Calculated properties

At the r2SCAN+rVV10 level, Ba2TeF2 (I4/mmm) (at 600 K) shows a 50% thermal conductivity accumulation frequency of 50 cm⁻¹ and a 90% thermal conductivity accumulation frequency of 104 cm⁻¹. At the r²SCAN level, monoclinic BaMg3Au (P2_1/m, No. 11) shows an average QTAIM atomic volume of Ba of 29.2 Å^3, an average QTAIM atomic volume of Mg of 20.7 Å^3 and an average QTAIM atomic volume of Au of 44.8 Å^3. At the TASK level, rhombohedral BaGa2As2O7 (R32, No. 155) shows a directionally averaged hole effective mass (harmonic mean) of 2.168 mₑ. At the r2SCAN+rVV10 level, Fr2Hg3Ge2S8 (P-1) shows an E_hull of 0.0 meV/atom, a ρ of 5.67 g/cm3 and an energy of formation including the spin-orbit interaction of -0.658 eV atom⁻¹. According to PBE+U, Yb2Ni12P7 (P-6) has a total magnetic moment per atom of 0.10 μB/atom. According to r2SCAN+U, triclinic Ti15VO24 (P1, No. 1) has an electron DOS effective mass of 9.3 mₑ, a 300 K effective density of conduction-band states NC of 7.1e+20 per cm³, an energy separation to the next conduction band of the same spin of 0.01 eV, a hole eff. mass of 29 mₑ, a m*_DOS,h of 9.9 mₑ and a hole effective density of states (Nv) at 300 K of 7.9e+20 per cm³. According to r2SCAN with HSE06 band edges, germanium substituting for arsenic in cubic VRuAs (F-43m, No. 216) (in the growth regime where the defect forms most readily) has a formation energy (charge 0, Fermi level at VBM) of 1.34 eV and a formation energy (charge -1, Fermi level at VBM) of 1.35 eV. At the r²SCAN level, orthorhombic AgBi2RuO8 (Cmmm, No. 65) shows a normalized volume derivative of the magnetic moment, (V/M)(dM/dV) of 0.85 and an incompressibility K of 144 GPa. According to r²SCAN, monoclinic Sc3Cu4Zn2 (C2/m, No. 12) has an E_f of -0.27 eV atom⁻¹. At the r2SCAN + SOC level, MoNCl3 (P-1) shows a r2SCAN-calculated gap including spin-orbit effects of 1.87 eV. At the r²SCAN level, monoclinic Sr2CuIn3 (Cm, No. 8) shows an interband ε2 at 3 eV of 11 and an interband ε2 at 5 eV of 4.1. According to r2SCAN + SOC, orthorhombic CsPbBr3 has a r2SCAN-calculated gap including spin-orbit effects of 2.76 eV. According to r2SCAN+rVV10 shifted to the HSE06 gap, Sr(BF4)2 (P-3m1) has a refractive index in the long-wavelength limit of 1.37, an ion-clamped dielectric constant of 1.88, a refractive index at 589 nm of 1.37, a double refraction at long wavelengths of 0.001, a birefringence Δn at 589 nm of 0.001 and an Abbe coefficient of 150. According to r2SCAN+rVV10, cubic La3Sb (Pm-3m, No. 221) has a real dielectric function ε1(633 nm) of -12 and an imaginary part of the dielectric function at 633 nm of 15. According to r2SCAN+rVV10, orthorhombic C6H4Ag2N8 (Pna2_1, No. 33) has a B/G of 3.59, a longitudinal sound velocity vL of 3.58 km/s, a transverse speed of sound of 1.61 km/s, an average speed of sound of 1.82 km/s, a Debye characteristic temperature of 244 K and an amorphous limit of the lattice thermal conductivity of 0.77 W m⁻¹ K⁻¹. According to v2-sregTM, cubic perovskite TlNiF3 has a maximum site-projected spin moment of 1.682 Bohr magnetons.